| Formula | Space group | Theory | Remark | Bulk modulus divided by modulus of rigidity | P-wave velocity V_P [km/s] | Sound velocity v_T (shear mode) [km/s] | v_m [km/s] | Debye characteristic temperature [K] | Minimum phonon thermal conductivity [W/m·K] |
|---|---|---|---|---|---|---|---|---|---|
| ordered In0.875Al0.125As | F-43m | r²SCAN+rVV10 | - | 2.06 | 4.34 | 2.35 | 2.63 | 260 | 0.55 |
| Sc6Ir5Ga | Immm | DFT-r2SCAN | metallic, and in good metals electrons carry most of the heat | 2.17 | 4.94 | 2.64 | 2.95 | 342 | 0.86 |
| Zr3O3N2 | Cmc21 | DFT-r2SCAN | - | 2.56 | 7.43 | 3.77 | 4.22 | 517 | 1.4 |
| LaTi2Co2 | I4/mmm | DFT-r2SCAN | metallic, and in good metals electrons carry most of the heat | 5.09 | 4.58 | 1.81 | 2.05 | 234 | 0.67 |
| LaRhSbO6 | P312 | DFT-r2SCAN | - | 2.70 | 5.94 | 2.96 | 3.32 | 412 | 1.1 |
| Ca3Zn8In3 | Immm | DFT-r2SCAN | metallic, and in good metals electrons carry most of the heat | 1.89 | 4.12 | 2.30 | 2.56 | 279 | 0.65 |
| SrCa2Ga2Si2 | Immm | DFT-r2SCAN | metallic, and in good metals electrons carry most of the heat | 1.26 | 5.61 | 3.48 | 3.84 | 393 | 0.83 |
| Y2RuPtAl4 | Amm2 | DFT-r2SCAN | metallic, and in good metals electrons carry most of the heat | 2.08 | 4.98 | 2.69 | 3.01 | 335 | 0.81 |
| ScIn(PO4)2 | I-4m2 | DFT-r2SCAN | - | 2.17 | 7.73 | 4.13 | 4.62 | 623 | 1.8 |
| Ta2Ru2SbAs | Pm | DFT-r2SCAN | - | 2.63 | 5.11 | 2.57 | 2.88 | 324 | 0.82 |
| AlMo4S8 | R3m | DFT-r2SCAN | - | 1.80 | 6.02 | 3.40 | 3.78 | 429 | 1.0 |
| ThCrB4 | Pbam | DFT-r2SCAN | metallic, and in good metals electrons carry most of the heat | 1.14 | 7.42 | 4.72 | 5.19 | 700 | 1.9 |